Computed values

DFT (r2SCAN) run on BeZnSi2As4 in Pc, no. 7 finished: magnetic moment = 0.00 μB/atom
DFT (r2SCAN) run on Ca2Pd3Ag in P63/mmc, no. 194 finished: volume = 19.5 Å³/atom
DFT (r2SCAN) run on Y2PtAg in Amm2, no. 38 finished: elastic constant (C44) = 19.6 GPa, elastic constant (C55) = 34.5 GPa, elastic constant (C66) = 40.1 GPa
DFT (r2SCAN) run on Pr3Al4Si6 in P-3m1, no. 164 finished: nearest neighbours (Si–Si) = 2.42 Å, nearest neighbours (Al–Si) = 2.50 Å, nearest neighbours (Pr–Si) = 3.07 Å
r2SCAN+rVV10 run on AgAuF2 in C2/m finished: magnetic moment = 0.00 μB/atom
r2SCAN+rVV10 run on InGeS3 in P-31m, no. 162 finished: mean phonon frequency (In) = 111 cm-1, mean phonon frequency (Ge) = 217 cm-1, mean phonon frequency (S) = 245 cm-1
DFT-PBEsol run on Ga2AlSb2As in Imm2, no. 44 finished: electron effective mass = 0.04 m_e
hybrid DFT (HSE06) run on AgP15 in P-1, O on P's site, site 2i at 0.37 0.55 0.63 finished: transition level above valence band (+1/-1) = 1.29 eV, transition level below conduction band (+1/-1) = 0.36 eV
DFT (r2SCAN) run on Ba8Ag2AuN in P2/m, no. 10 finished: magnetisation = 0.013 T, spin polarisation at Fermi level = 18 %
hybrid DFT (HSE06) run on Na2YAsO4 in P2/m, no. 10 finished: bulk modulus = 97 GPa
r2SCAN+U run on lithium metavanadate in Pca21, no. 29, metal: Al, role: cathode finished: mean voltage with Al down to 1.5 V = 1.93 V, capacity for Al down to 1.5 V = 353 mAh/g, change of volume with Al down to 1.5 V = -7 %
r2SCAN+rVV10 run on CdZnSn2Sb4 in I-4, at 600 K finished: lattice thermal conductivity (a) = 3.1 W/(m K), lattice thermal conductivity (b) = 3.1 W/(m K), lattice thermal conductivity (c) = 3.0 W/(m K)
r2SCAN+rVV10 shifted to the HSE06 gap run on C20H11ClN2O2 in P-1, no. 2 finished: onset of direct absorption at 1 per μm = 3.57 eV, theoretical onset above band gap = 0.05 eV, onset of direct absorption at 10 per μm = 3.62 eV, direct absorption at 589 nm = 0.00 per μm, efficiency of an ideal solar cell 0.5 μm thick by direct absorption = 1.0 %
DFT (r2SCAN) run on SrTaF7 in P21/m, no. 11 finished: density = 5.66 g/cm³, energy above competing phases = -102 meV/atom, cohesive energy = 5.60 eV/atom
DFT (r2SCAN) run on 2H-moly disulfide, complex of an oxygen atom occupying a sulfur lattice site and an oxygen atom occupying a sulfur lattice site finished: binding energy (positive if they attract) (O_S(0) + O_S(0) → O_S–O_S(0)) = 0.20 eV
r2SCAN+rVV10 run on CaSn2I6 in R-3m finished: field gradient Vzz (Ca) = 0.20 ×10²¹ V/m², field gradient's asymmetry (Ca) = 0.00, quadrupole coupling size (Ca) = 0.199 MHz, highest NQR line (Ca) = 0.043 MHz, field gradient Vzz (Sn) = 0.70 ×10²¹ V/m², field gradient's asymmetry (Sn) = 0.00